Calculated properties

DyBi2O4Cl (space group P4/mmm), at 600 K | DFT-r2SCAN | cubic forces at classical thermal displacements percent of harmonic 21 | four phonon percent of heat carrying phonons scattering 13 | tunnelling percent of conductivity 10
Rb5InI6 (space group C2/m) | r²SCAN+rVV10 | mean Bader basin volume (Rb) 30.6 Å³ | mean Bader basin volume (In) 34.6 Å³ | mean Bader basin volume (I) 62.2 Å³
PdSi₃P₂ (space group P1) | DFT-r2SCAN | electronic permittivity 20.6 | ionic permittivity 2.08 | refractive index 4.54 | birefringence 0.384 | reflectance below the gap 0.408 | electronic polarisability 21.4 Å³ per formula unit
PdGeBi (space group C2/m) | DFT-r2SCAN | field gradient Vzz (Pd) -1.87 ×10²¹ V/m² | field gradient's asymmetry (Pd) 0.74 | quadrupole coupling size (Pd) 29.8 MHz | highest NQR line (Pd) 8.22 MHz | field gradient Vzz (Ge) 2.05 ×10²¹ V/m² | field gradient's asymmetry (Ge) 0.87
junction between In₀.₀₆₂₅Ga₀.₉₃₇₅Sb and In₀.₁₂₅Al₀.₀₆₂₅Ga₀.₈₁₂₅Sb, strained to GaSb (001) | HSE06 with spin–orbit coupling | electron barrier from the first layer into the second 0.0402 eV | hole barrier from the first layer into the second -0.000701 eV | calculated first layer's gap 0.499 eV | calculated second layer's gap 0.539 eV
VMn4Al3 (space group P4/mmm) | DFT-r2SCAN | resistivity times mean free path along worst axis 29.1 ×10⁻¹⁶ Ω m² | spin polarisation of current 60 %
elpasolite Cs₂KScCl₆ | r²SCAN+rVV10 | mean electron effective mass 3.40 m_e
Ti₉ZnGa₂ intermetallic (space group P4/mmm) | DFT-r2SCAN | largest spin moment within a sphere 0.57 μB | best other order less best altermagnet -5.1 meV per magnetic atom
niobium platinum germanide (NbPtGe) (space group Pnma) | DFT-r2SCAN | states at Fermi level with spin-orbit coupling 0.52 per eV per atom
CaRhTeO₆ (0001) surface (space group P312) | DFT-r2SCAN | adsorption energy of H2O on a metal or metalloid ion -1.19 eV | adsorption energy of NH3 on a metal or metalloid ion -1.08 eV | adsorption energy of H2O on a metal or metalloid ion less that of NH3 -0.11 eV
chalcopyrite BeSnAs₂ (space group I4̄2d) | MPB, on r²SCAN with the gap of HSE06 | least pitch of two waveguides at 1550 nm 1012 nm
amorphous Si₉₀N₁₀ (2.528 g/cm3) | r²SCAN+rVV10 (remark: a learned potential made the glass; this method failed its lab check; its conductivities tend to be low) | Allen-Feldman thermal conductivity (600 K) 0.826 W/(m K)